* Co2Si (Pnma), at 600 K: r²SCAN median phonon MFP for thermal transport 11 nm, v_median of heat-carrying phonons 3.3 km/s, median relaxation time τ of the heat carriers 2.7 ps
* PtTe (R-3m), at 300 K: r²SCAN+rVV10 median phonon MFP for thermal transport 78 nm, v_median of heat-carrying phonons 1.5 km/s, median relaxation time τ of the heat carriers 46 ps
* SbAsTe3 (C2/m), at 300 K: r²SCAN+rVV10 median phonon MFP for thermal transport 15 nm, v_median of heat-carrying phonons 1.4 km/s, median relaxation time τ of the heat carriers 11 ps
* Sr2Zn2As3 (C2/m), at 300 K: r²SCAN median phonon MFP for thermal transport 25 nm, v_median of heat-carrying phonons 2.3 km/s, median relaxation time τ of the heat carriers 11 ps
* Sr2MnGaO5 (Ima2), at 600 K: r²SCAN+U median phonon MFP for thermal transport 13 nm, v_median of heat-carrying phonons 3.2 km/s, median relaxation time τ of the heat carriers 3.3 ps
* langasite-type Ba3Ga3TaSi2O14, at 600 K: r²SCAN median phonon MFP for thermal transport 20 nm, v_median of heat-carrying phonons 2.6 km/s, median relaxation time τ of the heat carriers 6.3 ps
* Dy3GaS6 (Cmc21), at 600 K: r²SCAN median phonon MFP for thermal transport 32 nm, v_median of heat-carrying phonons 2.3 km/s, median relaxation time τ of the heat carriers 12 ps
* Ba3CoTa2O9 (P-3m1), at 300 K: r²SCAN+U median phonon MFP for thermal transport 21 nm, v_median of heat-carrying phonons 2.7 km/s, median relaxation time τ of the heat carriers 8.3 ps